According to r²SCAN+rVV10, the thallium silver rhodium chloride TlAg2RhCl8 (P2/m) has an electron effective mass along a direction 5° from [101] of 0.46 m₀, an electron effective mass along a direction 8° from [10−1] of 1.4 m₀ and an electron effective mass along [010] of 1.5 m₀.

According to r2SCAN meta-GGA, MnAlIn intermetallic (Imma) (remark: not the ground state) has an atomic volume of 19.7 Å3/atom.

At the r2SCAN meta-GGA level, triclinic Mg2B2O5 shows a per-axis rms displacement of Mg atoms from equilibrium at 298 K of 0.073 Å, a per-axis rms displacement of B atoms from equilibrium at 298 K of 0.069 Å and a per-axis rms displacement of O atoms from equilibrium at 298 K of 0.078 Å.

At the HSE06 hybrid DFT level, Rb2PbSnBi2 intermetallic (P3m1) shows a calculated band gap of 0.26 eV.

According to r²SCAN+U, the cerium zirconium molybdenum oxide CeZrMoO6 (P4_2nm) has a ΔE_hull of 135 meV atom⁻¹ and a ρ of 5.85 g cm⁻³.

According to r²SCAN+rVV10, Sr6P2NBr3 (C2/m) has a me* of 0.54 m₀.

At the r2SCAN meta-GGA level, La5Ga4Al intermetallic (P4/mmm) shows an average Bader volume of La of 24.9 Å³, an average Bader volume of Ga of 28.9 Å³ and an average Bader volume of Al of 29.9 Å³.

At the r2SCAN meta-GGA level, K3Nb3O6(BO3)2 (P-62m) shows a ΔE_hull of 0.0 meV atom⁻¹, an E_coh of 6.16 eV/atom and a ρ of 3.85 g cm⁻³.

At the r²SCAN+SOC level, holes in Ca4YO(BO3)3 (Cm) shows an absolute Seebeck coefficient S(T = 900 K) at doping level N = 1e+18 cm⁻³ of 794 μV K⁻¹, an absolute Seebeck coefficient S(T = 900 K) at doping level N = 1e+19 cm⁻³ of 595 μV K⁻¹, an absolute Seebeck coefficient S(T = 900 K) at doping level N = 1e+20 cm⁻³ of 397 μV K⁻¹ and an absolute Seebeck coefficient S(T = 900 K) at doping level N = 1e+21 cm⁻³ of 199 μV K⁻¹.

At the HSE06 hybrid DFT level, Tl2LaPuSe4 (P2/m) shows a calculated band gap of 2.02 eV.

At the r2SCAN meta-GGA level, Nb5C4N (P3m1) shows an E_form of -0.70 eV/atom.

At the r2SCAN meta-GGA level, HfZr4 intermetallic (Immm) shows an atomic volume of 22.9 Å3/atom.